First-principles data

[r²SCAN and PBEsol+U] niobium oxide (Nb4O5) (space group No. 137): highest polar longitudinal optical phonon frequency = 697 cm^-1
[r²SCAN with spin–orbit coupling] intermetallic Co2Ir6Ga (space group No. 136): anisotropy field B_a = 28 T, dimensionless magnetic hardness (κ) = 5.52, BH_max limit = 43 kJ/m³, spin magnetization = 0.46 T
[HSE06] cobalt boride (Co2B) (space group No. 140), -0.5% axial strain in the [110] direction (remark: doubtful: the cells may differ in a second way, such as a distortion that only some of them made, so their differences needn't come from the stated change): net spin moment = 1.0 μB/atom [experimental value: unstrained Co2B (Al2Cu type, I4/mcm): saturation moment per atom 0.507 μB (bulk magnetic measurements)]
[r²SCAN+rVV10] B2 Ca1 H13 N3 (space group No. 14): G = 7.4 GPa, Young modulus = 19.3 GPa, Poisson's coefficient ν = 0.31, volumetric mass density = 1.25 g/cm³, inverse volume compressibility = 16.1 GPa, elastic anisotropy index Aᵁ = 0.24
[HSE06] wurtzite CoO (space group P63mc): computed smallest direct band-gap energy E_g,dir = 2.22 eV
[HISS] In2 N1 P1 Sc4 Y2 (space group No. 139) (remark: doubtful: the cell and its end members may not have kept one structure): YSc2InN–YSc2InP mixing energy (P4/mmm endmembers as reference) = -4.799 meV atom⁻¹
[r²SCAN+U] CaFeV(P2O7)2 (space group P1): average Bader volume per Ca atom = 12.4 Å³, average Bader volume per Fe atom = 7.8 Å³, average Bader volume per V atom = 8.1 Å³, average Bader volume per P atom = 2.8 Å³, average Bader volume per O atom = 15.8 Å³
[r2SCAN] praseodymium manganese silicide (PrMnSi) (space group No. 129): bulk modulus B = 73 GPa
[r²SCAN+rVV10 with HSE06 band edges] BeCdSn2As4 (space group I-4), Sn on Cd's site (remark: further charges may be stable): ε(2+/+) − E_v = 0.81 eV, E_c − ε(2+/+) = 0.02 eV, ε(+/0) − E_v = 0.83 eV, E_c − ε(+/0) = 0.01 eV
[r2SCAN] Cu3B7O13Br (space group F-43c): vibrational Helmholtz free energy at 50 K = 113 meV atom⁻¹, vibrational Helmholtz free energy at 100 K = 112 meV atom⁻¹, vibrational Helmholtz free energy at 200 K = 106 meV atom⁻¹, vibrational Helmholtz free energy at 298 K = 96 meV atom⁻¹, vibrational Helmholtz free energy at 600 K = 37 meV atom⁻¹, vibrational Helmholtz free energy at 1000 K = -89 meV atom⁻¹
[r²SCAN+rVV10] glassy ITO (Sn:In = 60:40) (remark: a learned potential made the glass; this method failed its lab check; its conductivities tend to be low): thermal conductivity at 100 K from Allen-Feldman theory = 0.431 W/m-K, thermal conductivity at 150 K from Allen-Feldman theory = 0.571 W/m-K, thermal conductivity at 200 K from Allen-Feldman theory = 0.669 W/m-K, thermal conductivity at 250 K from Allen-Feldman theory = 0.738 W/m-K, thermal conductivity at 400 K from Allen-Feldman theory = 0.846 W/m-K, thermal conductivity at 500 K from Allen-Feldman theory = 0.879 W/m-K
[r2SCAN] intermetallic Y2Ni2Hg (space group No. 71): direction-averaged CLTE at 300 K (full QHA with r2SCAN) = 14.5 10⁻⁶/K, fraction of the positive contribution to thermal expansion canceled by modes with negative Grüneisen parameters at 300 K (r2SCAN) = 0.00 %
[r²SCAN+rVV10] C6H8BrNO (space group No. 14): electron effective mass = 2.50 m_e
[PBEsol] intermetallic Sc4PtNi3 (space group No. 166): elastic constant C33 = 201.5 GPa, elastic constant C44 = 46.17 GPa, polycrystalline Poisson's ratio ν (Hill average) = 0.330, polycrystalline longitudinal sound velocity = 5.151 km/s, aggregate shear-wave velocity V_S = 2.598 km/s, Debye temperature from elastic constants = 345.7 K
[r²SCAN+rVV10 with HSE06 band edges] strontium calcium phosphide (SrCaP2) (space group No. 189), P-site As, 2e site (0, 0, 0.19): N_unpaired (q = 0) = 0.00, N_unpaired (q = -1) = 1
[HSE12s] intermetallic CuAuLi8 (space group No. 88), +1% equibiaxial strain in (001): near-Fermi-level density of states (DOS, window half-width ≈ 0.4 eV) = 0.339 states/eV per atom
[PET-MAD-S 1.6 (machine-learned potential)] intermetallic SrAgLaIn (space group No. 99) (remark: without LO-TO splitting): top zone-centre optical mode = 114 cm^-1
[r2SCAN] intermetallic Nb2ZnIn (space group No. 139): density of electronic states at ε_F = 0.35 per eV per atom
[diffusion Monte Carlo on cohesion (with LDA's fixed nodes)] As1 B2 (space group No. 70): DMC atomization energy per atom = 5.14 eV atom⁻¹
[r2SCAN] YMgCuP2 (space group P3m1), at 300 K: phonon thermal conductivity along the a axis = 2.9 W/m-K, κ_ph ∥ b = 2.9 W/m-K, LTC along the c-axis = 1.5 W/m-K
[r2SCAN] intermetallic La6MgFe2 (space group No. 71): volume per atom = 31 A^3/atom
[r2SCAN] intermetallic Y2NiPtGa4 (space group No. 38): density of electronic states at ε_F = 0.36 per eV per atom
[PBEsol] intermetallic Zr3Ir2RhAl3(10-10) slab (space group No. 189), 6.1 Å thin film: surface energy = 2.3 J/m^2
[r2SCAN] intermetallic IrPdCuGa (space group No. 216): n(Ir 5d) per atom summed over filled states = 8.2, occupied Ir 5d band center relative to the Fermi level = -2.51 eV, n(Pd 4d) per atom summed over filled states = 9.3, occupied Pd 4d band center relative to the Fermi level = -3.39 eV, n(Cu 3d) per atom summed over filled states = 9.7, occupied Cu 3d band center relative to the Fermi level = -2.50 eV
[r²SCAN+rVV10] Cmc21 Bi2SiO5(100) on P2/c YTaO4(001): work of interfacial separation = 2.04 J/m^2, minimum interfacial distance = 2.16 Å
[r²SCAN+U] Li2CeAmMo4O16 (space group P-4): saturation magnetization = 0.26 T, spin polarization at the Fermi level = 100 %
[r²SCAN+rVV10] intermetallic SrPdBi (space group No. 62): 11 component of the elastic stiffness tensor in Voigt notation = 85.8 GPa, 12 component of the elastic stiffness tensor in Voigt notation = 34.8 GPa, 13 component of the elastic stiffness tensor in Voigt notation = 42.5 GPa, 22 component of the elastic stiffness tensor in Voigt notation = 114 GPa, 23 component of the elastic stiffness tensor in Voigt notation = 57.8 GPa, 33 component of the elastic stiffness tensor in Voigt notation = 100 GPa
[HSE06] strontium cobalt fluoride (Sr2CoF6) (space group No. 14), (001) slab, top layer F, then Co, from the bulk band edges: surface ionization potential (IP) = 7.3 eV
[vdW-DF3-opt2] intermetallic Cu2IrAg (space group No. 47): near-Fermi-level density of states (DOS, window half-width ≈ 0.2 eV) = 0.905 states/eV per atom, average Fermi velocity = 3.503 10⁵ m/s
[r²SCAN+U] F4 Na1 O3 S1 V1 (space group No. 11): computed electronic band gap = 1.6 eV
[HSE06+BSE] C3H6Se (space group No. 14): binding energy of the lowest Q = 0 exciton = 1.534 eV, energy of the first bright exciton = 3.151 eV, index of refraction at 589 nm (excitons included) = 1.940
[r2SCAN] Ti3MoCuNi (space group I4/mmm): volumetric mass density = 6.915 g/cm³, mean nearest-neighbor separation = 2.632 Å, lattice parameter a = 4.427 Å, cell parameter along the c axis = 17.73 Å, average distance between Cu and its 14 nearest neighbours = 2.827 Å, average distance between Ni and its 14 nearest neighbours = 2.835 Å